Computed values

Ca2BiS in R-3m was studied in r2SCAN+rVV10 (remark: elastically unstable), where its volumetric mass density equals 4.86 g/cm^3. the nickel aluminum germanide NiAl3Ge3 in R3m was studied in DFT-r2SCAN, where its volumetric mass density equals 4.54 g/cm^3, its energy above the convex hull of competing phases equals 86 meV per atom, its crystal binding energy relative to isolated atoms equals 4.02 eV/atom and its D(E_F) equals 0.18 per eV per atom. Within DFT-r2SCAN, the strontium scandium hafnium oxide Sr2ScHfO6 in C2/m is found to have a volumetric mass density of 5.99 g/cm^3. Hf3CuGa3 intermetallic in C2/m was studied in DFT-r2SCAN, where its volumetric mass density equals 11.03 g/cm^3, its energy above the convex hull of competing phases equals 22 meV per atom, its crystal binding energy relative to isolated atoms equals 5.02 eV/atom and its D(E_F) equals 0.62 per eV per atom. Within DFT-r2SCAN, ZrRuNiGa intermetallic in F-43m is found to have a volumetric mass density of 9.014 g/cm^3, a mean NN distance of 2.677 Å, a lattice parameter a of 6.183 Å and a mean bond length between the Ga site and its 8 nearest neighbours of 2.677 Å. the titanium tantalum nickel telluride Ti2Ta3Ni13Te2 in P-4m2 was studied in DFT-r2SCAN, where its volumetric mass density equals 9.60 g/cm^3, its energy above the convex hull of competing phases equals 62 meV per atom, its crystal binding energy relative to isolated atoms equals 5.28 eV/atom and its D(E_F) equals 0.45 per eV per atom. Within r2SCAN+rVV10, amorphous silicon-arsenic-selenium (21 at.% Si, 13 at.% As and 66 at.% Se) (remark: a learned potential made the glass) is found to have a gravimetric density of 3.666 g/cm^3, a modulus of elasticity in tension of 12.561 GPa, an average number of nearest neighbors per atom of 2.547, a mean bond length ⟨d⟩ of 2.334 Å and a ΔE_f of -0.276 eV/atom. Experiment gives Ba0.2Sr0.8TiO3 (alloy, cubic perovskite, Pm-3m) a density of 5.317 g/cm³ (ceramic, X-ray (theoretical) density from measured unit cell volume, X-ray diffraction). ordered Ba0.2Sr0.8TiO3 in P4/mmm was studied in DFT-r2SCAN, where its volumetric mass density equals 5.31 g/cm^3. Within DFT-r2SCAN, Sc2TaCo intermetallic in Imm2 is found to have a volumetric mass density of 7.536 g/cm^3, a mean NN distance of 2.604 Å, a lattice parameter a of 3.215 Å, a cell length b of 4.738 Å, a cell length c of 9.540 Å and a mean bond length between the Co site and its 8 nearest neighbours of 2.712 Å. Cu2AsF in P21 was studied in r2SCAN+rVV10, where its volumetric mass density equals 6.14 g/cm^3, its energy above the convex hull of competing phases equals 54 meV per atom, its crystal binding energy relative to isolated atoms equals 3.76 eV/atom and its D(E_F) equals 0.21 per eV per atom. Within DFT-r2SCAN, ordered In0.2Ga0.4Al0.4Sb in Imm2 is found to have a volumetric mass density of 5.024 g/cm^3, a mean NN distance of 2.678 Å, a lattice parameter a of 4.411 Å, a cell length b of 22.07 Å, a cell length c of 6.226 Å and a mean bond length between the Sb site and its 4 nearest neighbours of 2.702 Å. In experiments on TaTe2 (phase not stated), the density is 9.4 g/cm³ (monoclinic). Within r2SCAN+rVV10, 1T-tantalum ditelluride in P-3m1 is found to have a volumetric mass density of 8.79 g/cm^3, an energy above the convex hull of competing phases of 39 meV per atom, a crystal binding energy relative to isolated atoms of 4.78 eV/atom and a D(E_F) of 0.59 per eV per atom.